Simulation summary

formula	symmetry	method	result
c-zirconium dioxide	-	SCAN	volume of the unit cell 131.6 Å³; number of formula units Z 4
Li12WMoN8	P-4m2	PET-OMat-S (machine-learned potential)	volume of the unit cell 219.1 Å³; number of formula units Z 1; volume per atom 9.957 Å³
ScSnTe3	P21/m	r2SCAN+rVV10	volume of the unit cell (Z = 2) 314.7 Å³
monoclinic Br6 Hg2 Li1 Tl1	C2/c	r2SCAN+rVV10	volume of the unit cell 1324 Å³; number of formula units Z 4
monoclinic Ca2 Pt1 Sb1	P2$_1$/m	r2SCAN+rVV10	volume of the unit cell 207.3 Å³; number of formula units Z 2
rhombohedral Se6 Ta1 V2 Zr1	R3	r2SCAN+rVV10	volume of the unit cell (hexagonal axes) 631.5 Å³; number of atoms in the cell 30; volume per atom 21.05 Å³
tetragonal Ag1 La1 Y4	P4/mmm	r2SCAN	volume of the unit cell (Z = 1) 186.0 Å³; volume per atom 31.00 Å³
rhombohedral S6 Sn1 Ti1 Zr1	R3	HSE06+D3	volume of the unit cell (hexagonal axes) 598.7 Å³; number of formula units Z 3
RuN3O3Br	P63mc	r2SCAN+D3(BJ)	volume of the unit cell 294.4 Å³; number of atoms in the cell 16
CrBrF6	P21	r2SCAN+rVV10	volume of the unit cell 230.2 Å³; number of formula units Z 2
tetragonal Ag1 Cu1 In1 Pd1	P4mm	r2SCAN	volume of the unit cell 65.31 Å³; number of atoms in the cell 4; volume per atom 16.33 Å³
rhombohedral Al2 As3 Bi2 In3	R3m	PBE	volume of the unit cell (hexagonal axes) 929.1 Å³; number of atoms in the cell 30; volume per atom 30.97 Å³